Computed values

| formula | space group | case | theory | remark | result |
|---|---|---|---|---|---|
| cinnabar (HgS) | - | nitrogen dopant on a sulfur site, at the allowed chemical potentials that minimize its formation energy | r2SCAN+rVV10 with HSE06 band edges | - | ΔE<sub>f</sub>(q = +3) with the Fermi energy at the VBM 2.63 eV; ΔE<sub>f</sub>(q = +2) with the Fermi energy at the VBM 2.56 eV; ΔE<sub>f</sub>(q = +1) with the Fermi energy at the VBM 3.11 eV; ΔE<sub>f</sub>(q = 0) with the Fermi energy at the VBM 4.07 eV; ΔE<sub>f</sub>(q = -1) with the Fermi energy at the VBM 5.05 eV |
| AgF<sub>4</sub>NaZn | Imma | interstitial hydrogen atom, at the allowed chemical potentials that minimize its formation energy | r2SCAN with HSE06 band edges | - | ΔE<sub>f</sub>(q = +1) with the Fermi energy at the VBM -0.34 eV; ΔE<sub>f</sub>(q = 0) with the Fermi energy at the VBM 2.37 eV; ΔE<sub>f</sub>(q = -1) with the Fermi energy at the VBM 5.22 eV |
| Ba<sub>2</sub>N<sub>3</sub>V | Cmce | oxygen dopant on a nitrogen site, Wyckoff site 8f, x = 0, y = 0.1, z = 0.37, optimal growth conditions for forming this defect | r2SCAN with HSE06 band edges | further charges may be stable | ΔE<sub>f</sub>(q = +1) with the Fermi energy at the VBM -1.78 eV; ΔE<sub>f</sub>(q = 0) with the Fermi energy at the VBM 0.54 eV |
| CuSe<sub>2</sub>Y | C2/m | copper monovacancy, at the allowed chemical potentials that minimize its formation energy | r2SCAN with HSE06 band edges | - | ΔE<sub>f</sub>(q = 0) with the Fermi energy at the VBM 0.81 eV; ΔE<sub>f</sub>(q = -1) with the Fermi energy at the VBM 0.85 eV |
| Br<sub>2</sub>LaS<sub>2</sub>Sb | P2<sub>1</sub>/c | lanthanum monovacancy, Wyckoff site 4e at 0.38, 0.62, 0.26, growth conditions giving the lowest defect formation energy | r2SCAN+rVV10 with HSE06 band edges | further charges may be stable | ΔE<sub>f</sub>(q = +1) with the Fermi energy at the VBM 1.98 eV; ΔE<sub>f</sub>(q = 0) with the Fermi energy at the VBM 3.33 eV; ΔE<sub>f</sub>(q = -1) with the Fermi energy at the VBM 3.45 eV; ΔE<sub>f</sub>(q = -3) with the Fermi energy at the VBM 6.66 eV |
| Cu<sub>2</sub>In<sub>2</sub>S<sub>3</sub>Te | C2 | magnesium dopant on an indium site, at the allowed chemical potentials that minimize its formation energy | r2SCAN with HSE06 band edges | - | ΔE<sub>f</sub>(q = 0) with the Fermi energy at the VBM 0.98 eV; ΔE<sub>f</sub>(q = -1) with the Fermi energy at the VBM 1.02 eV |
| GeSe<sub>2</sub> | Fdd2 | fluorine dopant on a selenium site, 16b position, fractional coordinates 0.06, 0.13, 0.67, optimal growth conditions for forming the defect | r2SCAN+rVV10 with HSE06 band edges | - | ΔE<sub>f</sub>(q = +1) with the Fermi energy at the VBM -0.01 eV; ΔE<sub>f</sub>(q = 0) with the Fermi energy at the VBM 1.29 eV; ΔE<sub>f</sub>(q = -1) with the Fermi energy at the VBM 2.67 eV |
| LiO<sub>2</sub>Sc | I4<sub>1</sub>/amd | interstitial hydrogen atom, at the allowed chemical potentials that minimize its formation energy | r2SCAN with HSE06 band edges | - | ΔE<sub>f</sub>(q = +1) with the Fermi energy at the VBM -1.70 eV; ΔE<sub>f</sub>(q = -1) with the Fermi energy at the VBM 6.93 eV |
| S<sub>2</sub>SeZn<sub>3</sub> | Cc | interstitial hydrogen atom, at the allowed chemical potentials that minimize its formation energy | r2SCAN with HSE06 band edges | - | ΔE<sub>f</sub>(q = +1) with the Fermi energy at the VBM 0.60 eV; ΔE<sub>f</sub>(q = -1) with the Fermi energy at the VBM 4.35 eV |
| Ga<sub>2</sub>MgN<sub>4</sub>Si | I-42m | nitrogen monovacancy, at the allowed chemical potentials that minimize its formation energy | r2SCAN with HSE06 band edges | - | ΔE<sub>f</sub>(q = +3) with the Fermi energy at the VBM -1.14 eV; ΔE<sub>f</sub>(q = +2) with the Fermi energy at the VBM -0.55 eV; ΔE<sub>f</sub>(q = +1) with the Fermi energy at the VBM 0.22 eV; ΔE<sub>f</sub>(q = 0) with the Fermi energy at the VBM 3.47 eV; ΔE<sub>f</sub>(q = -1) with the Fermi energy at the VBM 7.27 eV; ΔE<sub>f</sub>(q = -2) with the Fermi energy at the VBM 11.89 eV |
| Sn5(BF4)F9 | P21/c | O on F's site, site 4e at 0.36 0.64 0.61, in the growth that favours it most | r2SCAN+rVV10 with HSE06 band edges | - | ΔE<sub>f</sub>(q = +1) with the Fermi energy at the VBM -1.10 eV; ΔE<sub>f</sub>(q = 0) with the Fermi energy at the VBM 1.41 eV; ΔE<sub>f</sub>(q = -1) with the Fermi energy at the VBM 2.65 eV |
| TiSi2O6 | C2/c | F on O's site, site 8f at 0.14 0.24 0.22, in the growth that favours it most | r2SCAN with HSE06 band edges | further charges may be stable | ΔE<sub>f</sub>(q = +1) with the Fermi energy at the VBM -3.31 eV; ΔE<sub>f</sub>(q = 0) with the Fermi energy at the VBM 0.66 eV |
| Cu<sub>3</sub>Sb<sub>4</sub>Y<sub>3</sub> | I-43d | copper antisite on the yttrium site, at the allowed chemical potentials that minimize its formation energy | r2SCAN with HSE06 band edges | further charges may be stable | ΔE<sub>f</sub>(q = 0) with the Fermi energy at the VBM 1.93 eV; ΔE<sub>f</sub>(q = -1) with the Fermi energy at the VBM 1.94 eV; ΔE<sub>f</sub>(q = -2) with the Fermi energy at the VBM 1.99 eV |
| BiS<sub>3</sub>Sc | P2<sub>1</sub>/m | interstitial bismuth, at the allowed chemical potentials that minimize its formation energy | r2SCAN+rVV10 with HSE06 band edges | further charges may be stable | ΔE<sub>f</sub>(q = +3) with the Fermi energy at the VBM -2.28 eV; ΔE<sub>f</sub>(q = +2) with the Fermi energy at the VBM -0.59 eV; ΔE<sub>f</sub>(q = +1) with the Fermi energy at the VBM 1.17 eV; ΔE<sub>f</sub>(q = 0) with the Fermi energy at the VBM 2.96 eV |
| zinc-blende AsGa | - | germanium dopant on an arsenic site, at the allowed chemical potentials that minimize its formation energy | r2SCAN with HSE06 band edges | - | ΔE<sub>f</sub>(q = 0) with the Fermi energy at the VBM 0.68 eV; ΔE<sub>f</sub>(q = -1) with the Fermi energy at the VBM 0.80 eV |
| AgAuIn2O4 | P-6m2 | In vacancy, in equilibrium with the phases into which the crystal would decompose | r2SCAN with HSE06 band edges | further charges may be stable | ΔE<sub>f</sub>(q = -1) with the Fermi energy at the VBM 1.97 eV |
| zinc-blende InP | F-43m | arsenic dopant on a phosphorus site, at the allowed chemical potentials that minimize its formation energy | r2SCAN+rVV10 with HSE06 band edges | - | ΔE<sub>f</sub>(q = 0) with the Fermi energy at the VBM 0.02 eV |
| BeK<sub>4</sub>P<sub>2</sub> | R-3m | silicon dopant on a phosphorus site, at the allowed chemical potentials that minimize its formation energy | r2SCAN+rVV10 with HSE06 band edges | - | ΔE<sub>f</sub>(q = +1) with the Fermi energy at the VBM 0.84 eV; ΔE<sub>f</sub>(q = 0) with the Fermi energy at the VBM 0.97 eV; ΔE<sub>f</sub>(q = -1) with the Fermi energy at the VBM 2.68 eV |
| KP<sub>3</sub>Zn<sub>4</sub> | R-3m | interstitial zinc, at the allowed chemical potentials that minimize its formation energy | r2SCAN with HSE06 band edges | further charges may be stable | ΔE<sub>f</sub>(q = +2) with the Fermi energy at the VBM 0.65 eV; ΔE<sub>f</sub>(q = 0) with the Fermi energy at the VBM 2.00 eV |
| KErO2 | R-3m | Tb on Er's site, in the growth that favours it most | r2SCAN with HSE06 band edges | - | ΔE<sub>f</sub>(q = 0) with the Fermi energy at the VBM -0.02 eV |
| Rb<sub>2</sub>Se<sub>2</sub> | P-62m | phosphorus dopant on a selenium site, Wyckoff site 2e at 0, 0, 0.3, growth conditions giving the lowest defect formation energy | r2SCAN+rVV10 with HSE06 band edges | - | ΔE<sub>f</sub>(q = +1) with the Fermi energy at the VBM 2.04 eV; ΔE<sub>f</sub>(q = 0) with the Fermi energy at the VBM 2.41 eV; ΔE<sub>f</sub>(q = -1) with the Fermi energy at the VBM 3.96 eV |
| 2H-WS2 | P63/mmc | interstitial W, in the growth that favours it most | r2SCAN+rVV10 with HSE06 band edges | - | ΔE<sub>f</sub>(q = -2) with the Fermi energy at the VBM 8.73 eV; ΔE<sub>f</sub>(q = -3) with the Fermi energy at the VBM 10.47 eV; ΔE<sub>f</sub>(q = -4) with the Fermi energy at the VBM 12.47 eV |
| orthorhombic CaZrO3 | Pnma | Dy on Ca's site, in the growth that favours it most | r2SCAN with HSE06 band edges | further charges may be stable | ΔE<sub>f</sub>(q = +1) with the Fermi energy at the VBM -4.49 eV |
| InTe | R-3m | bromine dopant on a tellurium site, at the allowed chemical potentials that minimize its formation energy | r2SCAN+rVV10 with HSE06 band edges | - | ΔE<sub>f</sub>(q = +1) with the Fermi energy at the VBM 0.37 eV; ΔE<sub>f</sub>(q = -1) with the Fermi energy at the VBM 1.90 eV; ΔE<sub>f</sub>(q = -2) with the Fermi energy at the VBM 3.10 eV; ΔE<sub>f</sub>(q = -3) with the Fermi energy at the VBM 4.24 eV |
| Mo<sub>2</sub>O<sub>11</sub>P<sub>2</sub> | Pnma | fluorine dopant on an oxygen site, 4c position, (x, y, z) = (0.05, 0.25, 0.08), growth chemical potentials minimizing the defect's E<sub>form</sub> | r2SCAN with HSE06 band edges | - | ΔE<sub>f</sub>(q = +1) with the Fermi energy at the VBM -2.30 eV; ΔE<sub>f</sub>(q = 0) with the Fermi energy at the VBM 0.47 eV |
| Sc2In4O9 | P-3c1 | Tb on In's site, site 4d at 1/3 2/3 0.31, in the growth that favours it most | r2SCAN with HSE06 band edges | - | ΔE<sub>f</sub>(q = 0) with the Fermi energy at the VBM 0.18 eV |
| AgBiCr2O8 | I-4 | P on Cr's site, site 2d at 0 0.5 0.75, in equilibrium with the phases into which the crystal would decompose | r2SCAN with HSE06 band edges | further charges may be stable; By its imaginary polar vibration the perfect crystal would distort at 0 K, and these numbers are for the undistorted form | ΔE<sub>f</sub>(q = -1) with the Fermi energy at the VBM 2.22 eV |
| ilmenite MgO<sub>3</sub>Sn | - | aluminum dopant on a magnesium site, at the allowed chemical potentials that minimize its formation energy | r2SCAN with HSE06 band edges | further charges may be stable | ΔE<sub>f</sub>(q = +1) with the Fermi energy at the VBM -2.56 eV; ΔE<sub>f</sub>(q = 0) with the Fermi energy at the VBM 1.91 eV |
| Ge<sub>7</sub>Si<sub>9</sub> | Pm | indium dopant on a germanium site, Wyckoff site 1a, (x, y, z) = (0.63, 0, 0.63), atomic chemical potentials minimizing the defect formation energy | r2SCAN with HSE06 band edges | - | ΔE<sub>f</sub>(q = 0) with the Fermi energy at the VBM 1.30 eV; ΔE<sub>f</sub>(q = -1) with the Fermi energy at the VBM 1.32 eV |
| AsPSnZn | I2<sub>1</sub>2<sub>1</sub>2<sub>1</sub> | zinc monovacancy, at the allowed chemical potentials that minimize its formation energy | r2SCAN with HSE06 band edges | further charges may be stable | ΔE<sub>f</sub>(q = +1) with the Fermi energy at the VBM 1.80 eV; ΔE<sub>f</sub>(q = 0) with the Fermi energy at the VBM 2.04 eV; ΔE<sub>f</sub>(q = -2) with the Fermi energy at the VBM 2.79 eV |
| orthorhombic Sb<sub>2</sub>Se<sub>3</sub> | Pnma | sodium dopant on an antimony site, 4c position, (x, y, z) = (0.03, 0.25, 0.17), growth chemical potentials minimizing the defect's E<sub>form</sub> | r2SCAN+rVV10 with HSE06 band edges | further charges may be stable | ΔE<sub>f</sub>(q = 0) with the Fermi energy at the VBM 0.76 eV; ΔE<sub>f</sub>(q = -1) with the Fermi energy at the VBM 1.41 eV; ΔE<sub>f</sub>(q = -2) with the Fermi energy at the VBM 1.45 eV |
| CuGeSe<sub>7</sub>Y<sub>3</sub> | P6<sub>3</sub> | germanium antisite on the yttrium site, at the allowed chemical potentials that minimize its formation energy | r2SCAN with HSE06 band edges | further charges may be stable | ΔE<sub>f</sub>(q = +1) with the Fermi energy at the VBM 1.90 eV; ΔE<sub>f</sub>(q = 0) with the Fermi energy at the VBM 1.34 eV; ΔE<sub>f</sub>(q = -1) with the Fermi energy at the VBM 1.72 eV |